Computed values

| Crystal | Symmetry | System | Method | Remark | Result |
|---|---|---|---|---|---|
| tetragonal lithium calcium uranium fluoride (Li2CaUF8) | I-4 | - | r²SCAN+U | - | size of the spin moment per uranium atom with spin-orbit interaction included 1.59 μ_B; total spin moment (SOC included) 1.88 μB per formula unit |
| (10-10) hexagonal Tl3PO4 surface | P63 | Tl termination above O | r²SCAN | - | mean tensile surface stress (τ_11 + τ_22)/2 0.2 N/m |
| rhombohedral rubidium sodium bromide (RbNaBr2) | R-3m | - | LDA | - | lowest optical-branch frequency at the BZ center (negative for an imaginary mode) 77.99 cm⁻¹; average high-frequency dielectric constant 2.926; directionally averaged long-wavelength refractive index 1.711; birefringence (n_e − n_o) 0.017 |
| PdSn4 in contact with 6H-SiC(000-1) | - | - | r²SCAN | - | interface energy 1.43 J/m2 |
| Ti3SiN2 | P63/mmc | Sn substituting for Si, 1 in 8 | PBEsol | - | DOS near E_F (about ±0.4 eV) 0.404 states/eV per atom |
| monoclinic B8O | Cm | T/K = 600 | r²SCAN | - | phonon frequency below which 50% of the heat is carried 161 cm⁻¹; phonon frequency below which 90% of the heat is carried 379 cm⁻¹ |
| MgGa2Ge | P4/mmm | - | r²SCAN | - | number of 4p electrons per germanium atom in filled states 2.9; Ge 4p-band center vs. E_F (occupied states) -3.39 eV |
| Ba3CoSn2O9 | P-3m1 | - | r²SCAN+U | - | m_e* (∥ ab) 3.2 m₀; c-axis electron effective mass 24 m₀ |
| tetragonal ThNAt | P4/nmm | two-dimensional (2D) nanosheet, number of layers: 1 | r²SCAN+D3(BJ) | - | cleaving energy 0.29 J/m2 |
| tetragonal manganese cobalt silicide (MnCoSi2) | P4/mmm | - | r²SCAN | - | reflectivity (450 nm) 39 %; reflectivity (550 nm) 45 %; reflectivity (633 nm) 51 %; reflectivity (650 nm) 51 % |
| hexagonal In4SnC2Te | P-6m2 | - | TPSS | doubtful: it includes the strain energy of another functional's geometry | ΔH_f 0.58 eV/atom |
| hexagonal YMgIr intermetallic | P-62m | - | r²SCAN | - | ΔH_f -0.71 eV/atom |
| tetragonal barium platinum silver nitride (Ba2PtAgN) | P4/mmm | - | r²SCAN+rVV10 | - | small-sphere absorption in water over the 400–700 nm range 20 μm²/μm³; small-sphere absorption in water over the 700–1350 nm range 11 μm²/μm³ |
| Mg2STe | P3m1 | - | PBEsol | - | lowest optical-branch frequency at the BZ center (negative for an imaginary mode) 27.81 cm⁻¹ |
| hexagonal lutetium platinum boride (LuPt2B) | P6222 | - | r²SCAN | - | principal EFG component V_zz at the Lu site -13.0 ×10²¹ V/m²; EFG asymmetry parameter η at the Lu site 0.46; magnitude of e²qQ/h at the Lu site 1097 MHz; highest NQR transition frequency for Lu 230 MHz; principal EFG component V_zz at the B site 1.15 ×10²¹ V/m² |
| BaNbS4 | C2/c | - | HSE06 | - | theoretical VBM–CBM gap 0.00 eV |
| orthorhombic calcium antimonide (Ca4Sb3) | Pbam | - | r²SCAN+rVV10 shifted to the HSE06 gap | - | refractive index extrapolated to infinite wavelength 3.24; high-frequency dielectric constant 10.5; index of refraction at 589 nm 4.31; static electronic birefringence 0.159; optical anisotropy Δn (589 nm) 0.307; photon energy at which the direct absorption coefficient reaches 1 μm⁻¹ 1.44 eV |
| monoclinic cerium uranium oxide (CeU2O7) | C2/m | - | r²SCAN+U | - | magnetization M 0.00 μB/atom |
| In3(BF4)F2 | Cmcm | electrons | r²SCAN + spin-orbit coupling | - | 900 K Seebeck coefficient when doped to 1e+18 carriers per cubic centimeter -696 μV/K; 900 K Seebeck coefficient when doped to 1e+19 carriers per cubic centimeter -498 μV/K; 900 K Seebeck coefficient when doped to 1e+20 carriers per cubic centimeter -302 μV/K; 900 K Seebeck coefficient when doped to 1e+21 carriers per cubic centimeter -127 μV/K |
| orthorhombic gold tin sulfide (Au2SnS3) | Cmc21 | holes | r²SCAN + spin-orbit coupling | - | 300 K Seebeck coefficient when doped to 1e+18 carriers per cubic centimeter 485 μV/K; 300 K Seebeck coefficient when doped to 1e+19 carriers per cubic centimeter 290 μV/K; 300 K Seebeck coefficient when doped to 1e+20 carriers per cubic centimeter 120 μV/K; 300 K Seebeck coefficient when doped to 1e+21 carriers per cubic centimeter 35 μV/K |
| P4/mmm TiAl(101) on I41md NbAs(001) | - | - | r²SCAN+rVV10 | - | d_min (film–substrate) 2.56 Å |
| hexagonal platinum aluminum silicide (PtAl6Si2) | P-62m | - | r²SCAN | - | CIELAB lightness L* 86; CIELAB red-green coordinate a* -2; CIE b* -2; C* (CIELAB color) 3 |
| hafnium zirconium oxide (HfZrO4) | I41md | - | r²SCAN | - | high-frequency dielectric constant 4.90; ionic part of the relative permittivity 69.3; n 2.21; birefringence 0.120; reflectance R (hν < E_g) 0.143; high-frequency polarizability α_∞ 9.06 Å³ per formula unit |
| rhombohedral AlNb3(AsO4)6 | R3 | - | r²SCAN | - | Kurtz–Perry effective second-harmonic generation coefficient d_KP 1.15 pm/V; maximum second-order NLO coefficient d for co-polarized fundamental and SH waves 1.99 pm/V; Miller δ 0.085 pm/V |
| rhombohedral yttrium niobium oxide (YNb3O6) | R32 | temperature: 300 | Boltzmann equation in the hybrid HSE06 | - | HSE06 lattice thermal conductivity κ_lat at 300 K, averaged over x, y and z 34.3 W/(m K); smallest eigenvalue of κ_lat (HSE06, phonon BTE, T = 300 K) 17.06 W/(m K); ratio of maximum to minimum directional lattice thermal conductivity at 300 K from the Boltzmann transport equation with HSE06 2.52; mean relative phonon linewidth at 300 K (BTE, HSE06) 0.41 %; relative coherence contribution to the lattice thermal conductivity at 300 K (BTE, HSE06) 0.68 % |
| monoclinic manganese telluride (Mn2Te3) | P21/m | - | r²SCAN | - | unscreened plasma frequency 2.58 eV; rms band velocity at the Fermi level 4.09 ×10⁵ m/s; figure of merit ρ_0λ 32.8 ×10⁻¹⁶ Ω m²; smallest principal plasma frequency 2.38 eV; highest plasma frequency ω_p in any direction 2.74 eV; ρλ along the most favorable axis 29.7 ×10⁻¹⁶ Ω m² |
| SrPd2Ag2Al | Cmmm | - | r²SCAN | - | wavelength of the dip in R(λ) 490 nm; reflectance at the local minimum of the reflection spectrum 52 % |
| Hg-1223 (Ba2Ca2Cu3HgO8) | - | - | r²SCAN | - | K/G 2.48; longitudinal sound velocity 4.94 km s⁻¹; transverse acoustic velocity 2.53 km s⁻¹; Debye sound velocity v_D 2.83 km s⁻¹; Debye temperature T_D 343 K; κ_min 0.92 W/(m K) |
| BaLaAgSe2S | Cmcm | Se vacancy | r²SCAN+rVV10 with HSE06 band edges | further charges may be stable | free-to-bound emission linewidth at 300 K (electron capture in charge state +2) 0.43 eV |
| trigonal indium gallium nitride (InGa5N6) | P3m1 | - | r²SCAN | - | ΔH_f -0.51 eV/atom |
| tetragonal sodium barium cerium fluoride (Na2BaCeF8) | I-4m2 | - | r²SCAN | - | energy above the convex hull 28 meV per atom; atomisation energy per atom 4.98 eV/atom; ρ_calc 4.27 g/cc |
| Y2Zr4Ga3C3 | C2/c | - | r²SCAN | - | number of 4d electrons per yttrium atom in filled states 1.9; number of 4d electrons per zirconium atom in filled states 2.9; number of 4s electrons per gallium atom in filled states 1.2; Ga 4s-band center vs. E_F (occupied states) -6.15 eV; number of 4p electrons per gallium atom in filled states 2.3; Ga 4p-band center vs. E_F (occupied states) -2.22 eV |